According to r2SCAN+U, MnPtSbO6 in C2/c (at 600 K) has a cubic force at classical thermal amplitudes (% of harmonic) of 19, a four-phonon scattering as a percentage of all scattering of heat-carrying phonons of 7 and a percentage of lattice thermal conductivity from wave-like tunnelling of 9.
According to r2SCAN+rVV10, Cu2WTe4 in P-42m (temp. 300 K) has a cubic force at classical thermal amplitudes (% of harmonic) of 19, a four-phonon scattering as a percentage of all scattering of heat-carrying phonons of 9 and a percentage of lattice thermal conductivity from wave-like tunnelling of 1.
According to r2SCAN+U, Sr3YFeO6 in R-3c (temp. 600 K) has a cubic force at classical thermal amplitudes (% of harmonic) of 19, a four-phonon scattering as a percentage of all scattering of heat-carrying phonons of 11 and a percentage of lattice thermal conductivity from wave-like tunnelling of 25.
At the DFT (r2SCAN) level, praseodymium metaborate in C2/c (temp. 300 K) shows a cubic force at classical thermal amplitudes (% of harmonic) of 12, a four-phonon scattering as a percentage of all scattering of heat-carrying phonons of 10 and a percentage of lattice thermal conductivity from wave-like tunnelling of 7.
According to DFT (r2SCAN), MnFe4SiB2 in I4/mcm (temp. 300 K) has a cubic force at classical thermal amplitudes (% of harmonic) of 13, a four-phonon scattering as a percentage of all scattering of heat-carrying phonons of 4 and a percentage of lattice thermal conductivity from wave-like tunnelling of 2.
At the r2SCAN+rVV10 level, RbTbSe2 in R-3m (temp. 600 K) shows a cubic force at classical thermal amplitudes (% of harmonic) of 30, a four-phonon scattering as a percentage of all scattering of heat-carrying phonons of 16 and a percentage of lattice thermal conductivity from wave-like tunnelling of 6.
According to r2SCAN+rVV10, CsTbZnSe3 in Cmcm (temp. 600 K) has a cubic force at classical thermal amplitudes (% of harmonic) of 29, a four-phonon scattering as a percentage of all scattering of heat-carrying phonons of 22 and a percentage of lattice thermal conductivity from wave-like tunnelling of 15.
According to r2SCAN+U, Ba3Nb2MoO9 in P-3m1 (at 600 K) has a cubic force at classical thermal amplitudes (% of harmonic) of 21, a four-phonon scattering as a percentage of all scattering of heat-carrying phonons of 10 and a percentage of lattice thermal conductivity from wave-like tunnelling of 15.
According to r2SCAN+U, NaFe(SeO4)2 in C2/m (at 300 K) has a cubic force at classical thermal amplitudes (% of harmonic) of 16, a four-phonon scattering as a percentage of all scattering of heat-carrying phonons of 23 and a percentage of lattice thermal conductivity from wave-like tunnelling of 19.
At the DFT (r2SCAN) level, Mg2CdO3 in Cc (temp. 300 K) shows a cubic force at classical thermal amplitudes (% of harmonic) of 20, a four-phonon scattering as a percentage of all scattering of heat-carrying phonons of 7 and a percentage of lattice thermal conductivity from wave-like tunnelling of 1.
According to DFT (r2SCAN), BaSrZn2F8 in I-4 (temp. 300 K) has a cubic force at classical thermal amplitudes (% of harmonic) of 27, a four-phonon scattering as a percentage of all scattering of heat-carrying phonons of 24 and a percentage of lattice thermal conductivity from wave-like tunnelling of 41.
According to DFT (r2SCAN), Ca3GeO4Cl2 in Pnma (temp. 300 K) has a cubic force at classical thermal amplitudes (% of harmonic) of 17, a four-phonon scattering as a percentage of all scattering of heat-carrying phonons of 14 and a percentage of lattice thermal conductivity from wave-like tunnelling of 39.
At the DFT (r2SCAN) level, Pt2GaCrO8 in Cmmm (temp. 300 K) shows a cubic force at classical thermal amplitudes (% of harmonic) of 12, a four-phonon scattering as a percentage of all scattering of heat-carrying phonons of 5 and a percentage of lattice thermal conductivity from wave-like tunnelling of 1.
At the r2SCAN+rVV10 level, Sr8N4S in F-43m (temp. 300 K) shows a cubic force at classical thermal amplitudes (% of harmonic) of 21, a four-phonon scattering as a percentage of all scattering of heat-carrying phonons of 5 and a percentage of lattice thermal conductivity from wave-like tunnelling of 13.
At the DFT (r2SCAN) level, B2 TiCo in Pm-3m (temp. 300 K) shows a cubic force at classical thermal amplitudes (% of harmonic) of 11, a four-phonon scattering as a percentage of all scattering of heat-carrying phonons of 17 and a percentage of lattice thermal conductivity from wave-like tunnelling of 0.00.
At the DFT (r2SCAN) level, PbGe(PO4)2 in C2/c (temp. 600 K) shows a cubic force at classical thermal amplitudes (% of harmonic) of 18, a four-phonon scattering as a percentage of all scattering of heat-carrying phonons of 20 and a percentage of lattice thermal conductivity from wave-like tunnelling of 51.
According to r2SCAN+rVV10, silicon monotelluride in Cmc21 (temp. 600 K) has a cubic force at classical thermal amplitudes (% of harmonic) of 23, a four-phonon scattering as a percentage of all scattering of heat-carrying phonons of 18 and a percentage of lattice thermal conductivity from wave-like tunnelling of 1.
According to r2SCAN+rVV10, CdSnSbAs in I212121 (temp. 300 K) has a cubic force at classical thermal amplitudes (% of harmonic) of 20, a four-phonon scattering as a percentage of all scattering of heat-carrying phonons of 19 and a percentage of lattice thermal conductivity from wave-like tunnelling of 2.
According to DFT (r2SCAN), VCoAs in Pnma (at 300 K) has a cubic force at classical thermal amplitudes (% of harmonic) of 16, a four-phonon scattering as a percentage of all scattering of heat-carrying phonons of 4 and a percentage of lattice thermal conductivity from wave-like tunnelling of 1.
At the DFT (r2SCAN) level, NbO2 in P-1 (at 300 K) shows a cubic force at classical thermal amplitudes (% of harmonic) of 15, a four-phonon scattering as a percentage of all scattering of heat-carrying phonons of 5 and a percentage of lattice thermal conductivity from wave-like tunnelling of 3.
According to r2SCAN+rVV10, SnB2O3F2 in P31m (temp. 600 K) has a cubic force at classical thermal amplitudes (% of harmonic) of 17, a four-phonon scattering as a percentage of all scattering of heat-carrying phonons of 11 and a percentage of lattice thermal conductivity from wave-like tunnelling of 8.
According to DFT (r2SCAN), Dy4B6O15 in C2/c (temp. 600 K) has a cubic force at classical thermal amplitudes (% of harmonic) of 16, a four-phonon scattering as a percentage of all scattering of heat-carrying phonons of 9 and a percentage of lattice thermal conductivity from wave-like tunnelling of 36.
At the DFT (r2SCAN) level, KCrSe2 in R-3m (temp. 300 K) shows a cubic force at classical thermal amplitudes (% of harmonic) of 19, a four-phonon scattering as a percentage of all scattering of heat-carrying phonons of 12 and a percentage of lattice thermal conductivity from wave-like tunnelling of 2.
According to DFT (r2SCAN), B2 ruthenium aluminide in Pm-3m (temp. 600 K) has a cubic force at classical thermal amplitudes (% of harmonic) of 20, a four-phonon scattering as a percentage of all scattering of heat-carrying phonons of 18 and a percentage of lattice thermal conductivity from wave-like tunnelling of 1.